LiCaSeI (space group P6_3mc) by r2SCAN → bulk modulus 26 GPa
ZnGeAsP (space group I2_12_12_1), (110) surface, outermost layer ZnGeAs2, subsurface ZnGeP2 and, on the other side, outermost layer ZnGeP2, subsurface ZnGeAs2 by r2SCAN → mean surface energy γ 0.79 J/m2, energy of the lowest unoccupied surface state below the CBM 0.59 eV, average isotropic surface stress (positive = tensile) 0.7 N/m
Hf2ZnC (space group R3m) by r2SCAN → interband part of Im ε(ω) at a photon energy of 3 eV 8.3, interband part of Im ε(ω) at a photon energy of 5 eV 7.2
Y2Pt4Al3Ge (space group P-4m2) by r2SCAN → unscreened free-carrier plasma energy ħω_p 3.86 eV, lowest bare plasma energy over all polarisations 2.16 eV, lowest plasmon energy ħω_pl 16.35 eV, plasmonic quality factor −ε_1/ε_2 at 633 nm 0.45, percentage of solar radiation absorbed by an opaque slab 39 %, visible light transmission (VLT) through a 10 nm film 32 %
Ba2RhTaO6 (space group Fm-3m) by HSE06 → computed E_g (direct) 3.05 eV, computed E_g (with SOC) 3.00 eV, computed direct gap E_g,dir with spin-orbit coupling included 3.00 eV
Mg6Rh5Ag (space group Cmmm) by r2SCAN → minimum magnesium–rhodium bond distance d_min 2.64 angstrom, minimum magnesium–silver bond distance d_min 2.74 angstrom
La2Zn3InGa4 (space group P-4m2) by r2SCAN → real part of the dielectric function at 633 nm 2.2, imaginary part of the dielectric function at 633 nm 28
LiAg2Cl3 (space group Cmmm) by PBEsol (remark: doubtful: it relaxed to a cell whose proportions differ from the given one's by over 8%) → extinction coefficient at 193 nm 0.797, orientationally averaged refractive index in the long-wavelength limit 2.153